First-principles data

## NbB$_{2}$ (P6$_{3}$/mmc)
PBEsol+DMFT results
electronic specific-heat coefficient γ: 0.687 mJ/(mol K²)
experiment: NbB2 (P6/mmm): Sommerfeld coefficient = 2.361 mJ/(mol K²)

## SrPd2Ga4 (Pnma)
r²SCAN results
energy above the convex hull: 32 meV per atom
E$_{coh}$ per atom: 3.68 eV atom⁻¹
density of states at the Fermi level: 0.30 per eV per atom
γ$_{band}$: 4.97 mJ/(mol K²)
volumetric mass density: 7.20 g/cm³